Simulation summary

Q: What does r2SCAN+rVV10 give for SnS2 (tin disulfide) in R-3m?
A: The calculated band-gap energy is 1.68 eV.
As measured, SnS2 (P-3m1) has a band gap of 2.21 eV (single crystal, grown by chemical vapor transport).

Task: estimate the HSE06 result for CaSnI in R-3m.
Answer: calculated band-gap energy 0.94 eV